First-principles data

1. Nb5AuSb2 (space group P-4m2): DFT (PBEsol) unit cell volume 145.4 Å³, number of atoms in the cell 8, volume per atom 18.17 Å³
2. In$_{4}$SSe$_{2}$Te (space group P3m1, #156): PBE+D3 unit cell volume 247.3 Å³, number of formula units Z 1